DFT results

HfZrS2Se2 (C2/m), 2D form, 1L / r²SCAN+D3(BJ) / cleaving energy: 0.3 J m⁻²